Computed values

crystal & space group & functional & result \\
\hline
inverse spinel MgGa2O4 & Imma & r2SCAN & G 101 GPa; E-modulus 259 GPa \\
Zn₂Ir₇Y₃ & R3̄m & r2SCAN & G 77.7 GPa; E-modulus 207 GPa; Poisson's ratio 0.33; density ρ 14 g cm⁻³; bulk modulus B 201 GPa; universal anisotropy 0.54 \\
Rh₂YB₂ & Fddd & r2SCAN & G 45.5 GPa; E-modulus 126 GPa; Poisson's ratio 0.39; density ρ 7.37 g cm⁻³; bulk modulus B 185 GPa; universal anisotropy 1.9 \\
Nb₃TaCa₃N₈ & R3̄m & r2SCAN & G 134 GPa; E-modulus 324 GPa; Poisson's ratio 0.21; density ρ 6.03 g cm⁻³; bulk modulus B 183 GPa; universal anisotropy 0.25 \\